First-principles data

r2SCAN+rVV10 with HSE06 band edges predicts that WSeTe on PtSe2 (remark: this method failed a lab check: barrier for holes) has a valence band offset (bottom layer relative to the top layer) of -1.027 eV.